Calculated properties

RbCaSbCl₆ (P312, #149); r2SCAN0; volume of the unit cell (Z = 1): 305.4 Å³; volume per atom: 33.94 Å³
Pt2AuCu5 (I4/mmm); SOGGA; volume of the unit cell (Z = 2): 207.1 Å³
BiZr4Te3 (P-6m2); r2SCAN+D4; volume of the unit cell (8 atoms): 195.6 Å³
Ti₃Ag (Pm3̄m, #221); MACE-MPA-0 (machine-learned potential); volume of the unit cell: 68.46 Å³; number of atoms in the cell: 4
InBP₂ (R3m, #160); MACE-MPA-0 (machine-learned potential); volume of the unit cell (hexagonal axes, 12 atoms): 219.2 Å³; volume per atom: 18.27 Å³
ScMg₂Ag (Fm3̄m, #225); DFT (r2SCAN); volume of the unit cell: 314.9 Å³; number of atoms in the cell: 16; volume per atom: 19.68 Å³
Na₂(N₃)F (R3̄m, #166); DFT (r2SCAN); volume of the unit cell (hexagonal axes): 237.4 Å³; number of atoms in the cell: 18; volume per atom: 13.19 Å³
VMoO5 (Cm); r2SCAN+U+rVV10; volume of the unit cell: 180.2 Å³; number of formula units Z: 2
K2Dy4Cu4S9 (C2/m); DFT (r2SCAN); volume of the unit cell: 802.6 Å³; number of atoms in the cell: 38
Ni2TaGa (Fm-3m); DFT (r2SCAN); volume of the unit cell (16 atoms): 207.7 Å³
CuZnScSe₃ (Cm, #8); DFT (r2SCAN); volume of the unit cell (Z = 4): 570.8 Å³; volume per atom: 23.78 Å³
TaW (C2/m, #12); EAM (force field); volume of the unit cell: 201.5 Å³; number of atoms in the cell: 12; volume per atom: 16.79 Å³
Nb3GaN (Cmcm); DFT (r2SCAN); volume of the unit cell: 290.2 Å³; number of formula units Z: 4
LiNaTa₂O₆ (Amm2, #38); SevenNet-0 (machine-learned potential); volume of the unit cell: 252.7 Å³; number of formula units Z: 2
AgPt₄Se₈ (F4̄3m, #216); DFT (r2SCAN); volume of the unit cell: 1206 Å³; number of formula units Z: 4
Ge₃SCl₄ (Cc, #9); r2SCAN+rVV10; volume of the unit cell: 843.8 Å³; number of atoms in the cell: 32